| Crystal | Symmetry | Method | Remark | Result |
|---|---|---|---|---|
| MnCu4Si2S7 | C2 | DFT-r2SCAN | other calculations of this phase find no net moment | net magnetic moment 5.00 μB per formula unit |
| FeMo3 | Pm-3n | AM05 | other calculations of this phase find no net moment | total magnetic moment 2.02 μB/formula unit |
| BeCu2GeSe4 | I-4 | r2SCAN+rVV10 | - | total spin moment 0.00 μB/formula unit |
| FeBaNO5 | Cm | DFT-r2SCAN | another spin order may be lower | total magnetic moment per formula unit 4.4 Bohr magnetons |
| Ni2P3S | Pm | DFT-r2SCAN | - | magnetic moment 0.00 μB per formula unit |
| Sn4InMg2Cu9Te16 | P-4 | r2SCAN+rVV10 | - | magnetic moment per formula unit 0.00 μB |
| zinc arsenide (Zn3As2) | P-4m2 | DFT-HSE06 | - | total magnetic moment per formula unit 0.00 Bohr magnetons |
| zinc tantalate (ZnTa2O6) | Pbcn | r2SCANh | - | total magnetic moment 0.00 μB per formula unit |